Calculated properties

- δ-Y2Si2O7 in Pnma, positive charge carriers (holes): r²SCAN with spin–orbit coupling thermopower S with 1e+18 carriers/cm³ at 300 K 705 μV K⁻¹, thermopower S with 1e+19 carriers/cm³ at 300 K 507 μV K⁻¹, thermopower S with 1e+20 carriers/cm³ at 300 K 309 μV K⁻¹, thermopower S with 1e+21 carriers/cm³ at 300 K 115 μV K⁻¹
- Zn(HSO4)2 in P21/c, holes: r²SCAN with spin–orbit coupling thermopower S with 1e+18 carriers/cm³ at 300 K 638 μV K⁻¹, thermopower S with 1e+19 carriers/cm³ at 300 K 440 μV K⁻¹, thermopower S with 1e+20 carriers/cm³ at 300 K 249 μV K⁻¹, thermopower S with 1e+21 carriers/cm³ at 300 K 102 μV K⁻¹
- RbScSe2O6 in P63mc, negative charge carriers (e⁻): HSE06 with spin–orbit coupling thermopower S with 1e+18 carriers/cm³ at 300 K -733 μV K⁻¹, thermopower S with 1e+19 carriers/cm³ at 300 K -535 μV K⁻¹, thermopower S with 1e+20 carriers/cm³ at 300 K -338 μV K⁻¹, thermopower S with 1e+21 carriers/cm³ at 300 K -152 μV K⁻¹
- CdMgSe2 in Cm, negative charge carriers (e⁻): HSE06 with spin–orbit coupling thermopower S with 1e+18 carriers/cm³ at 300 K -268 μV K⁻¹, thermopower S with 1e+19 carriers/cm³ at 300 K -103 μV K⁻¹, thermopower S with 1e+20 carriers/cm³ at 300 K -27 μV K⁻¹
- Sn3Bi2Se6 in R-3m, positive charge carriers (holes): HSE06 with spin–orbit coupling thermopower S with 1e+18 carriers/cm³ at 300 K 160 μV K⁻¹, thermopower S with 1e+19 carriers/cm³ at 300 K 269 μV K⁻¹, thermopower S with 1e+20 carriers/cm³ at 300 K 150 μV K⁻¹, thermopower S with 1e+21 carriers/cm³ at 300 K 28 μV K⁻¹
- VNbO5 in P4/nmm, positive charge carriers (holes): r²SCAN with spin–orbit coupling thermopower S with 1e+18 carriers/cm³ at 300 K 728 μV K⁻¹, thermopower S with 1e+19 carriers/cm³ at 300 K 530 μV K⁻¹, thermopower S with 1e+20 carriers/cm³ at 300 K 337 μV K⁻¹, thermopower S with 1e+21 carriers/cm³ at 300 K 158 μV K⁻¹
- Pb3Li14Cs2O14 in Immm, negative charge carriers (e⁻): HSE06 with spin–orbit coupling thermopower S with 1e+18 carriers/cm³ at 300 K -423 μV K⁻¹, thermopower S with 1e+19 carriers/cm³ at 300 K -231 μV K⁻¹, thermopower S with 1e+20 carriers/cm³ at 300 K -80 μV K⁻¹, thermopower S with 1e+21 carriers/cm³ at 300 K -20 μV K⁻¹
- Bi2Ca2Sr2O in I4/mmm, negative charge carriers (e⁻): HSE06 with spin–orbit coupling thermopower S with 1e+18 carriers/cm³ at 300 K -322 μV K⁻¹, thermopower S with 1e+19 carriers/cm³ at 300 K -143 μV K⁻¹, thermopower S with 1e+20 carriers/cm³ at 300 K -41 μV K⁻¹